Simulation summary

Formula	Symmetry	Method	Result
orthorhombic Sc-Mn-Ni compound Sc<sub>20</sub>Mn<sub>3</sub>Ni<sub>4</sub>	Amm2	DFT-r2SCAN	volume of the unit cell 1129 Å³; number of formula units Z 2; volume per atom 20.91 Å³
orthorhombic SnIn<sub>5</sub>Sb<sub>3</sub>Te	C222<sub>1</sub>	r2SCAN+rVV10	volume of the unit cell 1406 Å³; number of formula units Z 4; volume per atom 35.14 Å³
monoclinic As<sub>2</sub>Se<sub>3</sub>	P2<sub>1</sub>/c	HSE06+D3	volume of the unit cell (Z = 4) 474.4 Å³
rhombohedral GaInAsSb	R3m	DFT-PBEsol	volume of the unit cell (hexagonal axes) 342.7 Å³; number of atoms in the cell 12; volume per atom 28.56 Å³
tetragonal GaLiGe<sub>2</sub>N<sub>4</sub>	I-4	DFT-r2SCAN	volume of the unit cell (16 atoms) 174.6 Å³
rhombohedral sodium calcium lead bromide (Na<sub>2</sub>CaPbBr<sub>6</sub>)	R3	PET-OMAD-S (machine-learned potential)	volume of the unit cell (hexagonal axes) 951.4 Å³; number of atoms in the cell 30
tetragonal Hg-In-Ga compound Hg<sub>6</sub>In<sub>4</sub>Ga	P4/mmm	DFT-r2SCAN	volume of the unit cell 278.1 Å³; number of formula units Z 1
monoclinic Sb<sub>2</sub>O<sub>5</sub>	C2/c	DFT-r2SCAN	volume of the unit cell (28 atoms) 322.8 Å³
rhombohedral Bi<sub>2</sub>SnPo<sub>2</sub>Te<sub>2</sub>	R-3m	r2SCAN+rVV10	volume of the unit cell (hexagonal axes) 728.3 Å³; number of formula units Z 3
spinel In<sub>2</sub>CdO<sub>4</sub>	Fd-3m	vdW-DF-cx	volume of the unit cell 780.6 Å³; number of atoms in the cell 56; volume per atom 13.94 Å³
wurtzite AlP	-	PET-OMAD-S (machine-learned potential)	volume of the unit cell 81.92 Å³; number of formula units Z 2
monoclinic C<sub>6</sub>H<sub>18</sub>Cl<sub>2</sub>N<sub>6</sub>Pt	P2<sub>1</sub>/c	r2SCAN+rVV10	volume of the unit cell 604.6 Å³; number of atoms in the cell 66